Calculated properties

Compound & Space group & Functional & Result \\
\hline
LiGaSSe & I212121 & GGA-PBEsol & cell volume (16 atoms) 340.0 Å³; volume per atom 21.25 Å³ \\
K3Cd2Cl7 & I4/mmm & GGA-PBE & cell volume 724.0 Å³; number of atoms in the cell 24; volume per atom 30.17 Å³ \\
Ga5PSb4 & R3m & PET-OMat-S (machine-learned potential) & unit cell volume (hexagonal axes) 844.2 Å³; number of formula units Z 3 \\
Ba2Au3Ga4Sn & P-4m2 & r²SCAN & cell volume 234.5 Å³; number of formula units Z 1 \\
Mg8Cd3SnS12 & P1 & r²SCANh & volume of the conventional unit cell 572.6 Å³; number of atoms in the cell 24 \\
RhPd8 & I4/mmm & PET-OMat-S (machine-learned potential) & unit cell volume (18 atoms) 273.3 Å³; volume per atom 15.19 Å³ \\
CsNaLiSb & R3m & PET-OMAD-S+D3(BJ) (machine-learned potential) & unit-cell volume (hexagonal axes) 404.9 Å³; number of atoms in the cell 12 \\
KLiS & P-6m2 & optPBE-vdW & cell volume (Z = 1) 69.79 Å³ \\
Hf7Co6 & R-3m & r²SCAN+rVV10 & volume of the conventional unit cell (hexagonal axes, 39 atoms) 603.8 Å³; volume per atom 15.48 Å³ \\
PtSn3O5 & P-3m1 & r²SCAN+rVV10 & unit cell volume (18 atoms) 250.7 Å³; volume per atom 13.93 Å³ \\
LaB12 (lanthanum dodecaboride) & Fm-3m & GGA-PBE & unit cell volume 443.6 Å³; number of formula units Z 4; volume per atom 8.530 Å³ \\
K3Ag3Bi2 & R-3m & r²SCAN+D3(BJ)-ATM+SOC & unit-cell volume (hexagonal axes) 743.2 Å³; number of atoms in the cell 24; volume per atom 30.96 Å³ \\
BaCaIrAgN & Imma & GGA-PBEsol & cell volume (20 atoms) 432.4 Å³; volume per atom 21.62 Å³ \\
Na2AlGaS4 & I-4 & PET-OMAD-S (machine-learned potential) & volume of the unit cell 358.6 Å³; number of formula units Z 2 \\
BaCd2S3 & Cmmm & PET-MAD-S 1.6 (machine-learned potential) & cell volume V 333.1 Å³; number of formula units Z 2; volume per atom 27.76 Å³ \\
Cu2GeTe2Se & Cc & r²SCAN & conventional cell volume (Z = 4) 601.0 Å³ \\
Ga5Ge & Cmmm & r²SCAN & volume of the unit cell (Z = 2) 217.2 Å³ \\
BaSrHf2O6 & P4/mmm & GGA-PBEsol & cell volume 140.4 Å³; number of formula units Z 1 \\
InTe (indium monotelluride) & R3m & PBE+D3 & cell volume V (hexagonal axes, 12 atoms) 431.2 Å³ \\
BaGaGe & P-6m2 & r²SCAN & volume of the conventional unit cell 83.24 Å³; number of formula units Z 1 \\
Cs3NbO2S2 & Imm2 & GGA-PBEsol & conventional cell volume 567.6 Å³; number of formula units Z 2 \\
BeZnSi2As4 & P1 & r²SCAN & unit cell volume (Z = 3) 484.6 Å³ \\
FeO & C2/c & r²SCAN+U & unit-cell volume (8 atoms) 82.40 Å³; volume per atom 10.30 Å³ \\
MoRu2Al & P4/mmm & GGA-PBEsol & unit-cell volume 55.51 Å³; number of atoms in the cell 4 \\
NaMnF3 (sodium manganese trifluoride) & Pnma & GGA-PBE & cell volume V 263.4 Å³; number of atoms in the cell 20 \\
Pd2Al5 & P63/mmc & r²SCAN & cell volume V (Z = 4) 445.2 Å³ \\
LiAuP2 & C2/m & PET-MAD-S 1.6 (machine-learned potential) & conventional cell volume 152.3 Å³; number of formula units Z 2 \\
Ge2Sn4S4TeSe & Cm & GGA-PBEsol & cell volume (48 atoms) 1142 Å³; volume per atom 23.78 Å³ \\
V2Rh2In & I4/mmm & HSE & cell volume (10 atoms) 146.0 Å³ \\
ScTi4N4 & C2/m & GGA-PBEsol & unit cell volume 192.2 Å³; number of formula units Z 2 \\
BaCaMo2O8 & I-4 & r²SCAN & unit-cell volume 357.8 Å³; number of formula units Z 2 \\
Y6Ni2Cd & Immm & GGA-PBE & unit cell volume (Z = 4) 916.2 Å³ \\